Crystal	Symmetry	Method	Result
hexagonal In1 Se1	#186	PET-OMat-S+D3(BJ) (machine-learned potential)	elastic constant C44 9.47 GPa; Poisson's ratio (Hill average) 0.283
orthorhombic Pd1 Zn2	#63	r²SCAN	colour CIELAB (L*) 85; colour CIELAB (a*) 2; colour CIELAB (b*) 19; colour CIELAB (C*) 19
tetragonal Mg1 Nd1 Sn1	#139	r²SCAN	states at the Fermi level 0.39 per eV per atom
Zr2Co3Ge	P63/mmc	r²SCAN	largest spin moment within a sphere 0.79 μB